Simulation summary

Formula, Space group, Case, Method, Lowest Γ-point phonon frequency excluding acoustic modes (imaginary reported as negative) [cm⁻¹]
InTe, Fm-3m, +4.5% shear strain between [001] and [110], PBEsol+SOC, 86.56